Simulation summary

AuRb [F-43m] by r2SCAN+rVV10 → magnetic moment 0.00 μB per formula unit
ReWSe4 [P-6m2] by optB88-vdW (remark: another spin order may be lower) → magnetic moment 0.56 μB per formula unit
Tb3B2N4 [Immm] by DFT (r2SCAN) (remark: 4f moments left out) → magnetic moment 0.00 μB per formula unit
Sr3Si2 [P43212] by DFT (r2SCAN) → magnetic moment 0.00 μB per formula unit
In2Ga2V2O11 [P321] by r2SCAN+rVV10 → magnetic moment 0.00 μB per formula unit
FeCrO3 [R3c] by DFT (PBE) → magnetic moment 0.00 μB per formula unit
NbTlI6 [R3] by r2SCAN+rVV10 → magnetic moment 0.00 μB per formula unit
URuSn [P-62m] by DFT (PBEsol) (remark: other calculations of this phase find no net moment) → magnetic moment 1.33 μB per formula unit
Hf2CdCaO6 [R-3] by DFT (r2SCAN) → magnetic moment 0.00 μB per formula unit
Sn2AlCuP4 [Pmn2_1] by r2SCAN+rVV10 → magnetic moment 0.00 μB per formula unit
GaCuMn [P-6m2] by BEEF-vdW (remark: another spin order may be lower) → magnetic moment 2.92 μB per formula unit
TiO2-II by hybrid DFT (HSE06) → magnetic moment 0.00 μB per formula unit
ZnCd3Li4P4 [P-43m] by DFT (r2SCAN) → magnetic moment 0.00 μB per formula unit
SrMgGe [P4/nmm] by DFT (PBE) → magnetic moment 0.00 μB per formula unit
W2TaLiON4 [P-6c2] by DFT (r2SCAN) → magnetic moment 0.00 μB per formula unit
CdRb2O2 [Pbcn] by DFT (PBE) → magnetic moment 0.00 μB per formula unit
WTi2S5Te [P3m1] by DFT-LDA → magnetic moment 0.14 μB per formula unit
PtMn3S8 [R-3m] by hybrid DFT (HSE06) (remark: other calculations of this phase find no net moment) → magnetic moment 9.0 μB per formula unit
Au2Ag2Pd [P-1] by DFT (r2SCAN) → magnetic moment 0.00 μB per formula unit
Co3PtSi4 [Amm2] by DFT (r2SCAN) (remark: another spin order may be lower) → magnetic moment 1.98 μB per formula unit
delafossite AgAlO2 [R-3m] by hybrid DFT (HSE06) → magnetic moment 0.00 μB per formula unit
AlCu3V3O8 [C2/m] by DFT (r2SCAN) (remark: another spin order may be lower) → magnetic moment 1.08 μB per formula unit
RuAgCo [Pmm2] by TPSS (remark: another spin order may be lower) → magnetic moment 2.02 μB per formula unit
Mn4GaSn3 [R3] by DFT (r2SCAN) (remark: another spin order may be lower) → magnetic moment 13.51 μB per formula unit